Calculations on Sr₃Zn₃SiGe₂ (R32) with PBEsol yield a unit-cell volume (hexagonal axes, 27 atoms) of 641.1 Å³. With rev-vdW-DF2, we obtain for C₁₈H₁₂Br₄ (P1̄) a unit-cell volume of 435.4 Å³ and a number of atoms in the cell of 34. Calculations on Zr₂N₂O (I4/mmm) with SevenNet-0 (machine-learned potential) yield a unit-cell volume (10 atoms) of 182.8 Å³. With PBEsol, we obtain for CaMg₃CdO₅ (Imm2) a unit-cell volume of 222.3 Å³ and a number of atoms in the cell of 20. Calculations on D03-ordered Fe₃Al with r2SCAN yield a unit-cell volume (Z = 4) of 193.6 Å³. With r2SCAN, we obtain for ZrNbMn₄ (P3̄m1) a unit-cell volume (Z = 2) of 195.2 Å³ and a volume per atom of 16.27 Å³. Calculations on Ba₄MgTe₅ (I4/mmm) with r2SCAN yield a unit-cell volume (20 atoms) of 822.1 Å³. With r2SCAN, we obtain for MgZn5S2Se4 (Cm) a unit-cell volume of 533.1 Å³ and a number of formula units Z of 2. With SevenNet-l3i5 (machine-learned potential), we obtain for In6P2Sb3As (Pmm2) a unit-cell volume (12 atoms) of 382.4 Å³. With LAK, we obtain for Na₂PtO₆ (R3̄) a unit-cell volume (hexagonal axes, Z = 3) of 306.9 Å³. Calculations on C₄₀H₄₂ (P1̄) with PET-OMAD-S+D3(BJ) (machine-learned potential) (remark: doubtful: it relaxed to a cell whose proportions differ from the given one's by over 8%) yield a unit-cell volume of 689.5 Å³ and a number of atoms in the cell of 82. With HSE12, we obtain for W₂IrRh (Pmm2) a unit-cell volume (4 atoms) of 58.09 Å³.